| Compound | Space group | System | Method | Remark | Result | measured |
|---|---|---|---|---|---|---|
| hexagonal delafossite CuYO2 | - | copper-site vanadium, site fraction 1/8 | DD-RSH-CAM | - | computed energy gap between occupied and unoccupied states 1.911 eV; net spin magnetic moment per cell 2 μ_B; largest local magnetic moment (spin contribution) 1.633 μ_B | - |
| Ir6WTi | P-6m2 | - | DFT-HSE06 | - | computed band gap 0.00 eV | - |
| Ga4HgP4Se | R3m | temp. 300 K | DFT-r2SCAN | - | third-order anharmonic force in classically sampled thermal configurations as a percent of the harmonic force 16; four-phonon percentage of the total scattering rate of heat-carrying phonons 18; wave-like tunneling share of κL in percent 3 | - |
| PaSe2O6F | C2/c | - | DFT-r2SCAN | - | electric field gradient (EFG) Vzz at protactinium nuclei -17.1 ×10²¹ V/m²; EFG asymmetry parameter η at the Pa site 0.43; electric field gradient (EFG) Vzz at selenium nuclei -35.4 ×10²¹ V/m²; EFG asymmetry parameter η at the Se site 0.25; electric field gradient (EFG) Vzz at fluorine nuclei 4.16 ×10²¹ V/m²; EFG asymmetry parameter η at the F site 0.52 | - |
| SnLa3 | Pm-3m | - | DFT-r2SCAN | - | magnetic moment on the lanthanum atom 0.18 μ_B | - |
| HfPd2In | P4/mmm | -1.5% uniaxial strain along [100] | r2SCAN+SOC | - | N(E) within ~0.2 eV of EF 0.454 states/eV per atom; Fermi-surface average of vF 4.511 10⁵ m/s; strain energy Es 1.139 meV per atom; σ_uniaxial (tensile > 0) -1.253 GPa | - |
| CdK6Te4 | P63mc | - | r2SCAN+rVV10 | - | ratio of bulk to shear moduli (K/G) 2.22; longitudinal wave speed cL 2.76 km s⁻¹; speed of sound (transverse waves) 1.47 km s⁻¹; average sound speed v_avg 1.64 km s⁻¹; θ_Debye 143 K; lower limit of lattice thermal conductivity 0.27 W/mK | - |
| Ag2BaSiSeS3 | Cm | - | DFT-r2SCAN | - | highest lattice vibrational frequency 538 cm^-1; ωLO,max at Γ 538 cm^-1; average phonon wavenumber 180 cm^-1; TD derived from the average phonon frequency 344 K; width of the widest forbidden frequency range between phonon bands 99 cm^-1; phonon zero-point energy EZP 33.4 meV per atom | - |
| ZrRu2Ge | Fm-3m | temp. 300 K | DFT-r2SCAN | - | lattice thermal conductivity (kL) 18 W/mK; isotope-pure lattice thermal conductivity (LTC) 23 W/mK; lattice thermal conductivity at a crystallite size of 100 nm 13 W/mK; lattice thermal diffusivity αL 7.2 mm²/s; isochoric volumetric heat capacity 2.55 MJ/(m³ K); anharmonic phonon linewidth as a percentage of phonon frequency (weighted by heat capacity) 0.36 | - |
| calcium orthostannate | Pbam | +3% (010) biaxial strain | LAK | - | strain energy Es 14.75 meV per atom; mean biaxial stress (tension positive) 6.096 GPa | - |
| VSb3Se8 | R-3m | - | DFT-HSE06 | - | computed energy gap for one spin direction 0.59 eV | - |
| La2InAl3 | Fmmm | - | DFT-r2SCAN | - | heat of formation -0.55 eV atom⁻¹ | - |
| Al3RhIr2Zr3 | P-62m | - | DFT-r2SCAN | - | length of lattice vector a 7.179 angstrom; unit-cell parameter c 3.478 angstrom; mass density 9.007 g/cm³; mean nearest-neighbour distance 2.656 angstrom | - |
| α-titanium | - | +3.6% shear deformation between [0001] and [11-20] | DFT-HSE06 | - | N(E) within ~0.2 eV of EF 0.581 states/eV per atom; Fermi-surface average of vF 4.153 10⁵ m/s; strain energy Es 5.045 meV per atom; shear stress τ 2.499 GPa | - |
| N2H3I3 | P21/m | - | r2SCAN+rVV10 | - | computed band gap 0.82 eV | - |
| K2CrH2F8 | P21/c | - | r2SCAN+U | - | bulk modulus B 19 GPa | - |
| tetragonal indium (110)/cubic Sr3SnO (110), fit 3 | - | - | r2SCAN+rVV10 | - | work of separation per unit area 1.24 J/m^2; smallest cross-interface atomic separation 2.55 angstrom; ΔΦ (In relative to Sr3SnO) 2.20 eV | - |
| Ra2NaO6Br | Fm-3m | -1% (001) biaxial strain | PET-MAD-S 1.6+D3(BJ) (machine-learned potential) | - | lowest zone-center optical phonon frequency (negative if imaginary) 81.77 cm^-1 | - |
| Al8Ge | I4/mmm | - | PET-MAD-S 1.6 (machine-learned potential) | - | lowest zone-center optical phonon frequency (negative if imaginary) 78.45 cm^-1 | - |
| SnZrBa2O6 | Fm-3m | - | MS2 | doubtful: it includes the strain energy of another functional's geometry | energy of mixing ΔE_mix (reference states: BaSnO3 and BaZrO3, both in space group Pm-3m) -25.69 meV per atom | - |
| Ga7ScN8 | Cm | - | DFT-r2SCAN | signs depend on the cell's orientation | piezoelectric constant d11 4.0 pC/N; piezoelectric constant d12 -2.0 pC/N; piezoelectric constant d13 -1.8 pC/N; piezoelectric constant d15 0.2 pC/N; piezoelectric constant d24 0.9 pC/N; piezoelectric constant d26 -3.3 pC/N | - |
| LiRaYO3 | Cmcm | - | DFT-r2SCAN | - | atomic volume 15.2 Å³/atom | - |
| Sr4Sb6O19 | I23 | - | DFT-r2SCAN | - | distance to the convex hull 32 meV per atom; crystal binding energy relative to isolated atoms 4.78 eV atom⁻¹; mass density 5.57 g/cm³; E_form (SOC) -2.137 eV atom⁻¹ | - |
| Au2PtCa5 | Pbam | - | DFT-r2SCAN | - | Re εr at 633 nm wavelength -9.9; ε2 at 633 nm 12 | - |
| Sc4BSe3 | R-3m | - | r2SCAN, from the optical spectrum | - | Drude plasma frequency 2.79 eV | - |
| Li4O3H3Br | P21/m | - | DFT-r2SCAN | - | distance to the convex hull 0.0 meV per atom; crystal binding energy relative to isolated atoms 3.78 eV atom⁻¹; mass density 2.00 g/cm³ | Li4O3H3Br (phase not stated): density 1.85 g/cm³ (solid close to the peritectic temperature of 289 C) |
| HfBaAsPO8 | Cm | - | DFT-HSE06 | doubtful | electron effective mass 0.64 mₑ | - |
| PdLa3 | Pnma | (100) face, slab thickness = 3.6 Å | r2SCAN+SOC | - | N(E) within ~0.2 eV of EF 2.104 states/eV per atom | - |
| AgCu2NbSe4 | P-42m | F on Se's site, in the growth that favours it most | r2SCAN+rVV10 with HSE06 band edges | - | defect formation energy at the valence band maximum (q = +1) 1.49 eV; defect formation energy at the valence band maximum (q = 0) 2.77 eV; defect formation energy at the valence band maximum (q = -1) 4.67 eV | - |
| C14H18Cl2N6O6Pd | P-1 | - | r2SCAN + SOC | - | energy separation of the spin-split valence bands 0.00 meV; spin-splitting coefficient αVB 0.00 eV Å; conduction-electron spin splitting 0.00 meV; spin-splitting coefficient αCB 0.00 eV Å | - |
| In2AgMg3 | P4/mmm | - | DFT-r2SCAN | - | g(EF) 0.36 per eV per atom | - |
| MgMn2Te4 | Fd-3m | - | r2SCAN+rVV10 | - | elastic stiffness C11 53.2 GPa; elastic stiffness C12 44.7 GPa; elastic stiffness C44 17.8 GPa | - |